Zn8TeSe7 (space group #216) was studied in DFT (r2SCAN), where its magnetic moment equals 0.00 μB/formula unit.
Within DFT (r2SCAN), LaNiSn3 (space group #107) is found to have a net magnetic moment of 0.00 μB per formula unit.